Calculated properties

r2SCAN+U predicts that Ba<sub>3</sub>FeRhO<sub>6</sub> (No. 167) has a per-axis rms displacement of Ba atoms from equilibrium at 0 K of 0.035 Å, a per-axis rms displacement of Fe atoms from equilibrium at 0 K of 0.040 Å, a per-axis rms displacement of Rh atoms from equilibrium at 0 K of 0.030 Å and a per-axis rms displacement of O atoms from equilibrium at 0 K of 0.058 Å. DFT (r2SCAN) predicts that Sc3SnO (P4/mbm) has a per-axis rms displacement of Sc atoms from equilibrium at 0 K of 0.046 Å, a per-axis rms displacement of Sn atoms from equilibrium at 0 K of 0.038 Å and a per-axis rms displacement of O atoms from equilibrium at 0 K of 0.058 Å. DFT (r2SCAN) predicts that K<sub>4</sub>IrO<sub>4</sub> (No. 12) has a per-axis rms displacement of K atoms from equilibrium at 0 K of 0.060 Å, a per-axis rms displacement of Ir atoms from equilibrium at 0 K of 0.032 Å and a per-axis rms displacement of O atoms from equilibrium at 0 K of 0.068 Å. DFT (r2SCAN) gives La<sub>5</sub>InS<sub>8</sub> (No. 82) a per-axis rms displacement of La atoms from equilibrium at 0 K of 0.037 Å, a per-axis rms displacement of In atoms from equilibrium at 0 K of 0.049 Å and a per-axis rms displacement of S atoms from equilibrium at 0 K of 0.055 Å. DFT (r2SCAN) predicts that alpha-ZrSi (Pnma) has a per-axis rms displacement of Zr atoms from equilibrium at 0 K of 0.033 Å and a per-axis rms displacement of Si atoms from equilibrium at 0 K of 0.045 Å. r2SCAN+U gives AgNiAuO<sub>4</sub> (No. 74) a per-axis rms displacement of Ag atoms from equilibrium at 0 K of 0.044 Å, a per-axis rms displacement of Ni atoms from equilibrium at 0 K of 0.040 Å, a per-axis rms displacement of Au atoms from equilibrium at 0 K of 0.028 Å and a per-axis rms displacement of O atoms from equilibrium at 0 K of 0.057 Å. DFT (r2SCAN) gives M'-fergusonite HoTaO<sub>4</sub> a per-axis rms displacement of Ho atoms from equilibrium at 0 K of 0.029 Å, a per-axis rms displacement of Ta atoms from equilibrium at 0 K of 0.026 Å and a per-axis rms displacement of O atoms from equilibrium at 0 K of 0.054 Å. r2SCAN+U predicts that Na<sub>2</sub>Ni<sub>3</sub>(PO<sub>4</sub>)<sub>2</sub>(OH)<sub>2</sub> (No. 12) has a per-axis rms displacement of Na atoms from equilibrium at 0 K of 0.078 Å, a per-axis rms displacement of Ni atoms from equilibrium at 0 K of 0.040 Å, a per-axis rms displacement of H atoms from equilibrium at 0 K of 0.125 Å, a per-axis rms displacement of P atoms from equilibrium at 0 K of 0.040 Å and a per-axis rms displacement of O atoms from equilibrium at 0 K of 0.058 Å. DFT (r2SCAN) gives Nb<sub>7</sub>B<sub>6</sub>C<sub>3</sub> (No. 65) a per-axis rms displacement of Nb atoms from equilibrium at 0 K of 0.030 Å, a per-axis rms displacement of B atoms from equilibrium at 0 K of 0.053 Å and a per-axis rms displacement of C atoms from equilibrium at 0 K of 0.051 Å. r2SCAN+rVV10 gives AgBiP<sub>2</sub>S<sub>6</sub> (No. 2) a per-axis rms displacement of Ag atoms from equilibrium at 0 K of 0.057 Å, a per-axis rms displacement of Bi atoms from equilibrium at 0 K of 0.040 Å, a per-axis rms displacement of P atoms from equilibrium at 0 K of 0.047 Å and a per-axis rms displacement of S atoms from equilibrium at 0 K of 0.055 Å. DFT (r2SCAN) gives CaGa2O4 (Fd-3m) a per-axis rms displacement of Ca atoms from equilibrium at 0 K of 0.045 Å, a per-axis rms displacement of Ga atoms from equilibrium at 0 K of 0.038 Å and a per-axis rms displacement of O atoms from equilibrium at 0 K of 0.056 Å. DFT (r2SCAN) predicts that NaCl-type InAs has a per-axis rms displacement of In atoms from equilibrium at 0 K of 0.044 Å and a per-axis rms displacement of As atoms from equilibrium at 0 K of 0.051 Å. r2SCAN+U predicts that Co<sub>2</sub>GeO<sub>4</sub> (No. 166) has a per-axis rms displacement of Co atoms from equilibrium at 0 K of 0.039 Å, a per-axis rms displacement of Ge atoms from equilibrium at 0 K of 0.033 Å and a per-axis rms displacement of O atoms from equilibrium at 0 K of 0.053 Å. r2SCAN+rVV10 predicts that B2 BaTe has a per-axis rms displacement of Ba atoms from equilibrium at 0 K of 0.046 Å and a per-axis rms displacement of Te atoms from equilibrium at 0 K of 0.043 Å. DFT (r2SCAN) gives BaPt(BO<sub>3</sub>)<sub>2</sub> (No. 148) a per-axis rms displacement of Ba atoms from equilibrium at 0 K of 0.038 Å, a per-axis rms displacement of Pt atoms from equilibrium at 0 K of 0.026 Å, a per-axis rms displacement of B atoms from equilibrium at 0 K of 0.051 Å and a per-axis rms displacement of O atoms from equilibrium at 0 K of 0.057 Å. DFT (r2SCAN) predicts that Sr4NF5 (Immm) has a per-axis rms displacement of Sr atoms from equilibrium at 0 K of 0.041 Å, a per-axis rms displacement of N atoms from equilibrium at 0 K of 0.062 Å and a per-axis rms displacement of F atoms from equilibrium at 0 K of 0.068 Å.